First-principles data

## Al2FeNi9 (P4/mmm)
r²SCAN results
field gradient Vzz (Fe): 0.54 ×10²¹ V/m²
field gradient's asymmetry (Fe): 0.00
field gradient Vzz (Al): -0.02 ×10²¹ V/m²

## corundum (Al2O3), ruthenium incorporated on the aluminum sublattice
HSE results
remark: further charges may be stable
transition level above valence band (+2/+1): 1.35 eV
transition level below conduction band (+2/+1): 6.75 eV
transition level above valence band (+1/0): 2.66 eV
transition level below conduction band (+1/0): 5.43 eV
transition level above valence band (0/-1): 4.38 eV
transition level below conduction band (0/-1): 3.72 eV